Task: estimate the r2SCAN meta-GGA result for Nb4 Ni4 P4 V1 (space group I4/m, tetragonal).
Answer: E<sub>hull</sub> 0.0 meV/atom, cohesive energy 5.73 eV/atom, density of states at the Fermi energy 0.45 per eV per atom, bare Sommerfeld coefficient 13.9 mJ/(mol K²) and density ρ 7.70 g/cm^3

Task: estimate the r2SCAN meta-GGA result for Ba3Sr3InGa2 (space group P-62m).
Answer: E<sub>hull</sub> 41 meV/atom, cohesive energy 2.52 eV/atom, density of states at the Fermi energy 0.50 per eV per atom, bare Sommerfeld coefficient 10.62 mJ/(mol K²) and density ρ 4.22 g/cm^3